Computed values

Q: What does r2SCAN give for monoclinic Si in P2₁/m, monoclinic?
A: The calculated slope of the minimum direct gap vs. ln(V/V_0) is 1.38 eV and the hydrostatic bulk modulus is 92.0 GPa.
Measurements on Si (Fd-3m) find a bulk modulus of 99 GPa (experimental reference value).

Q: What does r2SCAN+rVV10 give for monoclinic Bi₂OS₂ in C2/m, monoclinic?
A: The calculated slope of the minimum direct gap vs. ln(V/V_0) is 0.30 eV and the hydrostatic bulk modulus is 29.0 GPa.